Calculated properties

r2SCAN+rVV10 run on Ba5VN5 [C2/m] finished: d_NN(V–N) = 1.81 Å, d_NN(Ba–N) = 2.51 Å
DFT-r2SCAN run on CaMg5 [No. 65] finished: minimum Mg–Mg interatomic distance = 3.05 Å, d_NN(Ca–Mg) = 3.30 Å